DFT results

Formula & Space group & System & Method & Remark & E_vac − E_VBM [eV] \\
\hline
C7H12Li2O11S & P-1, No. 2 & (001) surface plane, terminated by 2 H, with half a plane of H and 2 O beneath, from the bulk band edges & HSE06 & - & 5.41 \\
Be2Sn2AsP3 & C2 & (001) surface, ending in half a plane of As over Sn, from the bulk band edges & r2SCAN & - & 4.84 \\
MnTi2O4 & I4_1/a, No. 88 & (001) surface plane, Mn-terminated, with 2 O beneath, from the bulk band edges & HSE06 & - & 4.78 \\
KDy(C2O4)(SO4)·H2O & P2_1/c, No. 14 & (001) surface plane, O-terminated, with 2 H (out of DyH2), O, S, 2 O, O, Dy (out of DyH2) and O beneath, from the bulk band edges & r2SCAN+rVV10 & 4f levels left out & 8.01 \\